a-GeSbTe (atomic ratio Ge:Sb:Te = 5:33:62) / r²SCAN+rVV10 (remark: a learned potential made the glass) / isochoric specific heat capacity from harmonic phonons at 100 K 0.171 J g⁻¹ K⁻¹ / isochoric specific heat capacity from harmonic phonons at 150 K 0.187 J g⁻¹ K⁻¹ / isochoric specific heat capacity from harmonic phonons at 200 K 0.194 J g⁻¹ K⁻¹ / isochoric specific heat capacity from harmonic phonons at 250 K 0.197 J g⁻¹ K⁻¹ / isochoric specific heat capacity from harmonic phonons at 300 K 0.199 J g⁻¹ K⁻¹ / isochoric specific heat capacity from harmonic phonons at 400 K 0.200 J g⁻¹ K⁻¹
amorphous Si63Zn25Al12 oxide / r²SCAN+rVV10 (remark: a learned potential made the glass) / isochoric specific heat capacity from harmonic phonons at 500 K 0.845 J g⁻¹ K⁻¹ / isochoric specific heat capacity from harmonic phonons at 600 K 0.894 J g⁻¹ K⁻¹
a-Si–Al–O–N (31.7 at.% Si, 4.7 at.% Al, 49.6 at.% O and 14 at.% N) / r²SCAN+rVV10 (remark: a learned potential made the glass) / isochoric specific heat capacity from harmonic phonons at 100 K 0.234 J g⁻¹ K⁻¹ / isochoric specific heat capacity from harmonic phonons at 150 K 0.387 J g⁻¹ K⁻¹ / isochoric specific heat capacity from harmonic phonons at 200 K 0.519 J g⁻¹ K⁻¹ / isochoric specific heat capacity from harmonic phonons at 250 K 0.633 J g⁻¹ K⁻¹ / isochoric specific heat capacity from harmonic phonons at 300 K 0.728 J g⁻¹ K⁻¹ / isochoric specific heat capacity from harmonic phonons at 400 K 0.873 J g⁻¹ K⁻¹
amorphous Si61K30Na9 oxide / r²SCAN+rVV10 (remark: a learned potential made the glass) / isochoric specific heat capacity from harmonic phonons at 100 K 0.344 J g⁻¹ K⁻¹ / isochoric specific heat capacity from harmonic phonons at 150 K 0.482 J g⁻¹ K⁻¹ / isochoric specific heat capacity from harmonic phonons at 200 K 0.590 J g⁻¹ K⁻¹ / isochoric specific heat capacity from harmonic phonons at 250 K 0.677 J g⁻¹ K⁻¹ / isochoric specific heat capacity from harmonic phonons at 300 K 0.749 J g⁻¹ K⁻¹ / isochoric specific heat capacity from harmonic phonons at 400 K 0.856 J g⁻¹ K⁻¹